Computed values

| compound | space group | method | result |
|---|---|---|---|
| Al2InN3 | I4/mmm | PET-OMAD-S (machine-learned potential) | cell volume V 119.4 Å³; number of formula units Z 2 |
| beta-Rh2As | - | DFT (PBE) | cell volume V (12 atoms) 175.7 Å³ |
| BaSi6ON8 | Imm2 | DFT (r2SCAN) | cell volume V 382.1 Å³; number of atoms in the cell 32; volume per atom 11.94 Å³ |
| Sc3SbS6 | R-3 | r2SCAN+rVV10 | cell volume V (hexagonal axes) 1324 Å³; number of atoms in the cell 60; volume per atom 22.06 Å³ |